Compound; Space group; Method; Result
NaBiZr2O6; R3; MACE-MPA-0 (machine-learned potential); "unit cell volume (hexagonal axes) 426.8 Å³; number of atoms in the cell 30; volume per atom 14.23 Å³"
CaF2; Fm-3m; r2SCAN+D4; volume of the conventional unit cell (Z = 4) 160.0 Å³
SrYSnSb3; P-3m1; r²SCAN; "unit-cell volume 382.8 Å³; number of atoms in the cell 12"
InHf2C MAX phase; -; r²SCAN; "unit cell volume (Z = 2) 140.6 Å³; volume per atom 17.58 Å³"
ZrLaAs2; R-3m, rhombohedral; r²SCAN; "unit cell volume (hexagonal axes) 292.1 Å³; number of formula units Z 3; volume per atom 24.34 Å³"
LiNa3B4C4; P-6m2, hexagonal; HSE; "unit cell volume 109.1 Å³; number of atoms in the cell 12"
CuPd5P; P4/mmm, tetragonal; optPBE-vdW; cell volume (Z = 1) 106.0 Å³
GaPtMg; P-62m, hexagonal; MACE-MPA-0 (machine-learned potential); unit-cell volume (Z = 3) 156.5 Å³
TiNiYS5; Pnnm, orthorhombic; r2SCAN+rVV10; "cell volume V 608.3 Å³; number of formula units Z 4"
W2Se3S; P63/mmc; r²SCAN; "volume of the unit cell 506.9 Å³; number of formula units Z 4; volume per atom 21.12 Å³"
Ga8Hg8Co3Sm4; P4/mmm, tetragonal; GGA-PBE; "unit-cell volume 477.2 Å³; number of formula units Z 1; volume per atom 20.75 Å³"
Ga2In3As2Sb3; R3m, rhombohedral; PET-OMat-S (machine-learned potential); "volume of the conventional unit cell (hexagonal axes, 30 atoms) 934.6 Å³; volume per atom 31.15 Å³"
In4Te2Se; Pnnm, orthorhombic; r2SCAN+rVV10; unit cell volume (28 atoms) 852.0 Å³
PdCuS2; P42/mmc, tetragonal; r²SCAN; volume of the unit cell (Z = 2) 144.8 Å³
FeIrPtGa; F-43m; r2SCAN+rVV10; cell volume V (Z = 4) 222.3 Å³
V2NbHfSe8; P2/m, monoclinic; LDA; conventional cell volume (12 atoms) 239.7 Å³
Al6BeO10; P21/c, monoclinic; vdW-DF-cx; "unit-cell volume 1195 Å³; number of atoms in the cell 136"
Cu3TeF8; C222; GGA-PBEsol; "conventional cell volume 362.0 Å³; number of atoms in the cell 24"
MgBe4TeSe4; P21; HSEsol; "volume of the unit cell (Z = 2) 387.2 Å³; volume per atom 19.36 Å³"
Ga2Ru3La5; I213, cubic; r²SCAN; "unit cell volume (Z = 4) 970.8 Å³; volume per atom 24.27 Å³"
InGa3PSb3; R3m; rev-vdW-DF2; "conventional cell volume (hexagonal axes) 698.7 Å³; number of formula units Z 3; volume per atom 29.11 Å³"
Co7Mn; Cmm2, orthorhombic; GGA-PBE; unit-cell volume (16 atoms) 176.9 Å³
SnGeSe3; Cmc21, orthorhombic; r2SCAN+rVV10; "unit cell volume (Z = 4) 577.8 Å³; volume per atom 28.89 Å³"
Sn3CdS3Te; R3m, rhombohedral; GGA-PBEsol; "unit cell volume (hexagonal axes) 726.9 Å³; number of atoms in the cell 24"